DFT results

Formula	Symmetry	Theory	Energy offset between the first and second valence bands [eV]
KHIF	Cm	r2SCAN+rVV10	0.00
TlGeIO₆	P312	r2SCAN	1.06
NbVCo₂Si₂	Pm	r2SCAN	0.00
Ti₃SnO₇	P2₁/m	r2SCAN	0.00